CsS₂IO₈ (space group C2/m, No. 12) by r2SCAN shifted to the HSE06 gap => refractive index extrapolated to infinite wavelength 1.71, optical permittivity ε_opt 2.93, RI at 589 nm 1.75, double refraction at long wavelengths 0.285, refractive-index anisotropy at 589 nm 0.325, constringence 24
KRhBr₄ (potassium rhodium bromide) (space group C2/c, No. 15) by r2SCAN+rVV10 shifted to the HSE06 gap => refractive index extrapolated to infinite wavelength 2.07, optical permittivity ε_opt 4.28, RI at 589 nm 2.21, double refraction at long wavelengths 0.109, refractive-index anisotropy at 589 nm 0.158, constringence 8.5
KNaI₂ (potassium sodium iodide) (space group R3̄m, No. 166) by r2SCAN shifted to the HSE06 gap with spin–orbit coupling => refractive index extrapolated to infinite wavelength 1.79, optical permittivity ε_opt 3.19, RI at 589 nm 1.83, double refraction at long wavelengths 0.003, refractive-index anisotropy at 589 nm 0.004, constringence 25
C11H17N3O3 (space group Pc) by r2SCAN+rVV10 shifted to the HSE06 gap => refractive index extrapolated to infinite wavelength 1.72, optical permittivity ε_opt 2.96, RI at 589 nm 1.76, double refraction at long wavelengths 0.301, refractive-index anisotropy at 589 nm 0.347, constringence 24
Bi₂MnGeS₆ (space group R3, No. 146) by r2SCAN shifted to the HSE06 gap => refractive index extrapolated to infinite wavelength 3.39, optical permittivity ε_opt 11.5, RI at 589 nm 3.02, double refraction at long wavelengths 0.134, refractive-index anisotropy at 589 nm 0.243, optical absorption edge at 1 μm⁻¹ (direct transitions only) 1.40 eV
SrMgSn(PO₄)₂ (space group P1̄, No. 2) by r2SCAN shifted to the HSE06 gap => refractive index extrapolated to infinite wavelength 1.72, optical permittivity ε_opt 2.95, RI at 589 nm 1.75, double refraction at long wavelengths 0.038, refractive-index anisotropy at 589 nm 0.046, constringence 32
AlGeP (space group P3m1, No. 156) by r2SCAN shifted to the HSE06 gap => refractive index extrapolated to infinite wavelength 3.07, optical permittivity ε_opt 9.40, RI at 589 nm 3.38, double refraction at long wavelengths 0.027, refractive-index anisotropy at 589 nm 0.001, optical absorption edge at 1 μm⁻¹ (direct transitions only) 1.80 eV
K2PbSnCl6 (space group R3) by r2SCAN+rVV10 shifted to the HSE06 gap => refractive index extrapolated to infinite wavelength 1.89, optical permittivity ε_opt 3.56, RI at 589 nm 1.96, double refraction at long wavelengths 0.036, refractive-index anisotropy at 589 nm 0.042, constringence 15
Ba2Ca(BO3)2 (space group C2/m) by r2SCAN shifted to the HSE06 gap => refractive index extrapolated to infinite wavelength 1.76, optical permittivity ε_opt 3.11, RI at 589 nm 1.78, double refraction at long wavelengths 0.078, refractive-index anisotropy at 589 nm 0.082, constringence 56
CaSe2O5 (space group Pbcn) by r2SCAN shifted to the HSE06 gap => refractive index extrapolated to infinite wavelength 1.79, optical permittivity ε_opt 3.22, RI at 589 nm 1.83, double refraction at long wavelengths 0.102, refractive-index anisotropy at 589 nm 0.107, constringence 33
CsLaZn2Cl8 (space group R-3) by r2SCAN+rVV10 shifted to the HSE06 gap => refractive index extrapolated to infinite wavelength 1.73, optical permittivity ε_opt 2.98, RI at 589 nm 1.75, double refraction at long wavelengths 0.015, refractive-index anisotropy at 589 nm 0.016, constringence 44
CaHg₂CdF₈ (calcium mercury cadmium fluoride) (space group I4̄m2, No. 119) by r2SCAN shifted to the HSE06 gap => refractive index extrapolated to infinite wavelength 1.65, optical permittivity ε_opt 2.71, RI at 589 nm 1.67, double refraction at long wavelengths 0.003, refractive-index anisotropy at 589 nm 0.003, constringence 46
RbV(SO₄)₂ (space group R3̄, No. 148) by r2SCAN+U shifted to the HSE06 gap => refractive index extrapolated to infinite wavelength 1.65, optical permittivity ε_opt 2.72, RI at 589 nm 1.67, double refraction at long wavelengths 0.007, refractive-index anisotropy at 589 nm 0.010, constringence 41
spinel Yb₂MgS₄ by r2SCAN shifted to the HSE06 gap => refractive index extrapolated to infinite wavelength 2.61, optical permittivity ε_opt 6.81, RI at 589 nm 3.37, optical absorption edge at 1 μm⁻¹ (direct transitions only) 2.29 eV, calculated onset–gap separation (E_onset − E_gap) 0.05 eV, optical absorption edge at 10 μm⁻¹ (direct transitions only) 2.40 eV
KCuOsCl₆ (potassium copper osmium chloride) (space group C2, No. 5) by r2SCAN+rVV10 shifted to the HSE06 gap => refractive index extrapolated to infinite wavelength 2.60, optical permittivity ε_opt 6.74, double refraction at long wavelengths 1.280, refractive-index anisotropy at 589 nm 1.683, optical absorption edge at 1 μm⁻¹ (direct transitions only) 1.07 eV
Na2S5 (space group Pba2) by r2SCAN shifted to the HSE06 gap => refractive index extrapolated to infinite wavelength 2.16, optical permittivity ε_opt 4.68, RI at 589 nm 2.30, double refraction at long wavelengths 0.348, refractive-index anisotropy at 589 nm 0.447, optical absorption edge at 1 μm⁻¹ (direct transitions only) 2.71 eV
CuSbOS (space group Pbcm, No. 57) by r2SCAN shifted to the HSE06 gap => refractive index extrapolated to infinite wavelength 2.83, optical permittivity ε_opt 8.00, RI at 589 nm 3.22, double refraction at long wavelengths 0.221, refractive-index anisotropy at 589 nm 0.426, optical absorption edge at 1 μm⁻¹ (direct transitions only) 1.75 eV
Rb₂KAu₃Bi₂ intermetallic (space group R3̄m, No. 166) by r2SCAN+rVV10 shifted to the HSE06 gap => refractive index extrapolated to infinite wavelength 3.25, optical permittivity ε_opt 10.5, RI at 589 nm 4.76, double refraction at long wavelengths 0.204, refractive-index anisotropy at 589 nm 0.193, optical absorption edge at 1 μm⁻¹ (direct transitions only) 1.67 eV
KLiCeBr₅ (potassium lithium cerium bromide) (space group C2/c, No. 15) by r2SCAN+U shifted to the HSE06 gap => refractive index extrapolated to infinite wavelength 1.61, optical permittivity ε_opt 2.61, RI at 589 nm 1.63, double refraction at long wavelengths 0.021, refractive-index anisotropy at 589 nm 0.022, constringence 48
KTl2UI6 (space group R3) by r2SCAN+U shifted to the HSE06 gap => refractive index extrapolated to infinite wavelength 1.98, optical permittivity ε_opt 3.91, RI at 589 nm 2.07, double refraction at long wavelengths 0.022, refractive-index anisotropy at 589 nm 0.026, constringence 13
LaZnFeSnO₆ (space group Pc, No. 7) by r2SCAN+U shifted to the HSE06 gap => refractive index extrapolated to infinite wavelength 2.08, optical permittivity ε_opt 4.31, RI at 589 nm 2.14, double refraction at long wavelengths 0.040, refractive-index anisotropy at 589 nm 0.044, constringence 23
SbP₂O₆F (space group C2/c, No. 15) by r2SCAN shifted to the HSE06 gap => refractive index extrapolated to infinite wavelength 1.66, optical permittivity ε_opt 2.74, RI at 589 nm 1.68, double refraction at long wavelengths 0.058, refractive-index anisotropy at 589 nm 0.065, constringence 38
Pd₂ZrO₆ (palladium zirconium oxide) (space group P3̄1m, No. 162) by r2SCAN shifted to the HSE06 gap => refractive index extrapolated to infinite wavelength 2.71, optical permittivity ε_opt 7.36, RI at 589 nm 2.95, double refraction at long wavelengths 0.131, refractive-index anisotropy at 589 nm 0.147, constringence 7.9
C2H6ClNO4S2 (space group P21/c) by r2SCAN+rVV10 shifted to the HSE06 gap => refractive index extrapolated to infinite wavelength 1.66, optical permittivity ε_opt 2.74, RI at 589 nm 1.67, double refraction at long wavelengths 0.139, refractive-index anisotropy at 589 nm 0.148, constringence 55
K₄Na₂BiSb (potassium sodium bismuth antimonide) (space group P6̄m2, No. 187) by r2SCAN+rVV10 shifted to the HSE06 gap => refractive index extrapolated to infinite wavelength 2.68, optical permittivity ε_opt 7.19, RI at 589 nm 3.44, double refraction at long wavelengths 0.113, refractive-index anisotropy at 589 nm 0.263, optical absorption edge at 1 μm⁻¹ (direct transitions only) 0.87 eV
C₁₄H₂₀FNOS (space group P2₁, No. 4) by r2SCAN+rVV10 shifted to the HSE06 gap => refractive index extrapolated to infinite wavelength 1.67, optical permittivity ε_opt 2.80, RI at 589 nm 1.70, double refraction at long wavelengths 0.087, refractive-index anisotropy at 589 nm 0.096, constringence 38
YCr(BO3)2 (space group R-3) by r2SCAN+U shifted to the HSE06 gap => refractive index extrapolated to infinite wavelength 1.84, optical permittivity ε_opt 3.38, RI at 589 nm 1.86, double refraction at long wavelengths 0.076, refractive-index anisotropy at 589 nm 0.081, constringence 47
ScUS3 (space group Cmcm) by r2SCAN shifted to the HSE06 gap => refractive index extrapolated to infinite wavelength 5.25, optical permittivity ε_opt 27.5, RI at 589 nm 2.61, double refraction at long wavelengths 2.785, refractive-index anisotropy at 589 nm 0.369, optical absorption edge at 1 μm⁻¹ (direct transitions only) 0.22 eV
La₃NpO₄Cl₄ (space group P4mm, No. 99) by r2SCAN shifted to the HSE06 gap => refractive index extrapolated to infinite wavelength 1.97, optical permittivity ε_opt 3.88, RI at 589 nm 2.01, double refraction at long wavelengths 0.056, refractive-index anisotropy at 589 nm 0.075, constringence 28
C₁₉H₁₈OS (space group P1̄, No. 2) by r2SCAN+rVV10 shifted to the HSE06 gap => refractive index extrapolated to infinite wavelength 1.89, optical permittivity ε_opt 3.58, RI at 589 nm 2.01, double refraction at long wavelengths 0.524, refractive-index anisotropy at 589 nm 0.704, constringence 8.2
Ba2NbWN5 (space group Cmc21) by r2SCAN shifted to the HSE06 gap => refractive index extrapolated to infinite wavelength 2.53, optical permittivity ε_opt 6.40, RI at 589 nm 2.69, double refraction at long wavelengths 0.273, refractive-index anisotropy at 589 nm 0.364, constringence 12
C10H14N8O5 (space group Pmmn) by r2SCAN+rVV10 shifted to the HSE06 gap => refractive index extrapolated to infinite wavelength 1.68, optical permittivity ε_opt 2.83, RI at 589 nm 1.70, double refraction at long wavelengths 0.082, refractive-index anisotropy at 589 nm 0.086, constringence 56